DFT results

formula; symmetry; case; functional; result; measured
trigonal Mo₃Si₂N₆; P3̄m1; -; r2SCAN; "ρ 6.28 g cm⁻³; cohesive energy 5.87 eV per atom; electronic density of states at the Fermi level N(E_F) 0.18 per eV per atom"; -
hexagonal WCdAs₂; P6̄m2; -; r2SCAN; "ρ 8.71 g cm⁻³; decomposition energy (negative if stable) 182 meV atom⁻¹; cohesive energy 3.64 eV per atom; electronic density of states at the Fermi level N(E_F) 0.53 per eV per atom"; -
trigonal ZnPtTeO₆; P321; -; r2SCAN; "ρ 8.07 g cm⁻³; decomposition energy (negative if stable) -21 meV atom⁻¹; cohesive energy 4.01 eV per atom"; -
rock-salt MgSe; Fm-3m; -; r2SCAN+rVV10; "ρ 4.23 g cm⁻³; decomposition energy (negative if stable) -720 meV atom⁻¹; cohesive energy 3.73 eV per atom"; "density = 4.2 g/cm³ (rock salt); MgSe (phase not stated): cohesive energy = 662 kJ/mol (heats of formation)"
tetragonal RbLiMgO₂; I4̄m2; -; r2SCAN; "ρ 3.45 g cm⁻³; decomposition energy (negative if stable) 6 meV atom⁻¹; cohesive energy 4.04 eV per atom"; -
MoSiTe3; R-3; -; r2SCAN+rVV10; "ρ 5.88 g cm⁻³; decomposition energy (negative if stable) 115 meV atom⁻¹; cohesive energy 3.79 eV per atom"; -
rhombohedral Tl₂Ba(SeO₄)₂; R3̄m; -; r2SCAN; "ρ 6.24 g cm⁻³; cohesive energy 3.97 eV per atom"; -
I4O10; P-1; -; r2SCAN+D4; "ρ 4.65 g cm⁻³; decomposition energy (negative if stable) 74 meV atom⁻¹"; I4O10 (P21/c): density = 4.98 g/cm³ (298 K)
rhombohedral LiSr₄N₂I₃; R3̄m; -; r2SCAN+rVV10; "ρ 4.82 g cm⁻³; decomposition energy (negative if stable) 6 meV atom⁻¹; cohesive energy 3.68 eV per atom"; -
cubic Hf₃Ni₃Sb₂As₂; I2₁3; -; r2SCAN; "ρ 10.69 g cm⁻³; cohesive energy 5.09 eV per atom"; -
cubic sulfur tetrabromide; P2₁3; -; r2SCAN+rVV10; "ρ 3.58 g cm⁻³; cohesive energy 1.80 eV per atom"; -
cubic LaYSn₆; Fm3̄m; -; PBEsol; "ρ 7.563 g cm⁻³; average nearest-neighbor distance 3.317 Å; unit cell dimension a 9.381 Å; mean La–neighbor distance (12 nearest neighbors) 3.317 Å; mean Y–neighbor distance (12 nearest neighbors) 3.317 Å"; -
triclinic LiH₅TeO₆; P1; -; r2SCAN+rVV10; "ρ 3.77 g cm⁻³; decomposition energy (negative if stable) 13 meV atom⁻¹; cohesive energy 3.77 eV per atom"; -
cubic Cr₃Ni; Pm3̄m; treated as non-magnetic; r2SCAN; "ρ 8.02 g cm⁻³; cohesive energy 3.40 eV per atom; electronic density of states at the Fermi level N(E_F) 1.00 per eV per atom"; -
orthorhombic TlInO₂F₂; F222; -; r2SCAN; "ρ 8.04 g cm⁻³; cohesive energy 3.83 eV per atom"; -
TiOF; Pmmn; -; r2SCAN; "ρ 3.98 g cm⁻³; cohesive energy 6.11 eV per atom; electronic density of states at the Fermi level N(E_F) 0.14 per eV per atom"; TiOF (rutile, P42/mnm): density = 4.22 g/cm³ (X-ray density, X-ray cell)
tetragonal Th₃MnSb₄N₂; P4/nmm; -; r2SCAN; "ρ 8.58 g cm⁻³; decomposition energy (negative if stable) 16 meV atom⁻¹; cohesive energy 5.29 eV per atom; electronic density of states at the Fermi level N(E_F) 0.19 per eV per atom"; -
rhombohedral Sm₂CoAlO₆; R3̄; -; r2SCAN+U; "ρ 7.70 g cm⁻³; decomposition energy (negative if stable) 5 meV atom⁻¹"; -
hexagonal Ta₂RuN₃; P6̄2m; -; PBEsol; "ρ 12.86 g cm⁻³; average nearest-neighbor distance 2.052 Å; unit cell dimension a 5.119 Å; unit-cell edge length c 2.874 Å; mean distance between the ruthenium site and the 3 closest atoms 2.012 Å"; -
Na3Fe4O8; P1; -; r2SCAN+rVV10; "ρ 3.44 g cm⁻³; cohesive energy 4.74 eV per atom"; -
cubic Ti₂ReRh; Pm3̄m; -; r2SCAN; "ρ 10.79 g cm⁻³; electronic density of states at the Fermi level N(E_F) 0.224 per eV per atom"; -
tetragonal CsNi₂S₂; I4/mmm; -; PBE; "ρ 4.99 g cm⁻³; decomposition energy (negative if stable) 84 meV atom⁻¹; cohesive energy 3.87 eV per atom; electronic density of states at the Fermi level N(E_F) 1.02 per eV per atom"; -
tetragonal BeCN₂; I4̄2d; -; PBE; "ρ 2.10 g cm⁻³; cohesive energy 5.96 eV per atom"; -
orthorhombic TaRuOs; Pnma; -; PBE; "ρ 16.95 g cm⁻³; cohesive energy 7.98 eV per atom; electronic density of states at the Fermi level N(E_F) 0.71 per eV per atom"; -
LaRh2B2; I4/mmm; -; r2SCAN; "ρ 7.93 g cm⁻³; cohesive energy 6.16 eV per atom; electronic density of states at the Fermi level N(E_F) 0.30 per eV per atom"; -
tetragonal ScZr₃As₄; P4/mmm; -; r2SCAN; "ρ 6.31 g cm⁻³; decomposition energy (negative if stable) 38 meV atom⁻¹; cohesive energy 5.43 eV per atom; electronic density of states at the Fermi level N(E_F) 0.45 per eV per atom"; -
triclinic IrSBr₅; P1̄; -; LDA; ρ 5.75 g cm⁻³; -
rhombohedral Mg₃Ni₄O₈; R3̄m; -; r2SCAN; "ρ 5.06 g cm⁻³; cohesive energy 4.97 eV per atom"; -
Sr2GaTaO6; I4/m; -; r2SCAN+rVV10; "ρ 7.13 g cm⁻³; decomposition energy (negative if stable) -52 meV atom⁻¹; cohesive energy 6.36 eV per atom"; -
inverse spinel nickel gallate; Imma; -; r2SCAN+U; "ρ 6.16 g cm⁻³; decomposition energy (negative if stable) 6 meV atom⁻¹"; -
URh2Si2; I4/mmm; -; r2SCAN; "ρ 10.11 g cm⁻³; cohesive energy 6.11 eV per atom; electronic density of states at the Fermi level N(E_F) 0.57 per eV per atom"; -
orthorhombic KVBr₂F; Pnma; -; r2SCAN; "ρ 3.51 g cm⁻³; decomposition energy (negative if stable) 43 meV atom⁻¹; cohesive energy 3.87 eV per atom"; -